According to DFT-r2SCAN, M-type LuTaO4 in C2/c has a heat capacity per unit mass at 300 K of 0.274 J/(g K).
At the DFT-r2SCAN level, GaGd$_{3}$O$_{6}$ in Cmc2$_{1}$ shows a heat capacity per unit mass at 300 K of 0.320 J/(g K).
At the DFT-r2SCAN level, BaAl2O(BO3)2 in R32 shows a heat capacity per unit mass at 300 K of 0.580 J/(g K).